{"compound": "melt-quenched amorphous SiLaTaOxNy (Si:La:Ta = 88:6:6, O:N = 78:22)", "method": "a learned potential", "density [g/cm³]": 3.062, "number density [atoms/nm³]": 71.790, "mean coordination of the cations": 4.215}
{"compound": "Ag₂HfS₃", "space_group": "C2/m", "method": "r²SCAN", "density [g/cm³]": 6.81}
{"compound": "ScNi₂Si₃", "space_group": "I4/mmm", "method": "GGA-PBEsol", "density [g/cm³]": 4.92, "energy above competing phases [meV/atom]": 24, "states at Fermi level [per eV per atom]": 0.50}
{"compound": "SrHfP₂", "space_group": "R3̄m", "method": "r²SCAN", "density [g/cm³]": 6.00, "energy above competing phases [meV/atom]": -55, "cohesive energy [eV/atom]": 5.16, "states at Fermi level [per eV per atom]": 0.09}
{"compound": "Al2Re2O9", "space_group": "Cmc21", "method": "r²SCAN", "density [g/cm³]": 5.55, "cohesive energy [eV/atom]": 5.96, "states at Fermi level [per eV per atom]": 0.127}
{"compound": "Sc₂Ti₃O₉", "space_group": "Cmc2₁", "method": "r²SCAN", "density [g/cm³]": 3.72, "energy above competing phases [meV/atom]": 21, "cohesive energy [eV/atom]": 6.90}
{"compound": "CaYAu₄Zn₂", "space_group": "P4/mmm", "method": "r²SCAN", "remark": "elastically unstable", "density [g/cm³]": 11.1}
{"compound": "RbSr2AsI2", "space_group": "C2/m", "method": "r²SCAN", "density [g/cm³]": 3.46, "energy above competing phases [meV/atom]": 229, "cohesive energy [eV/atom]": 3.10}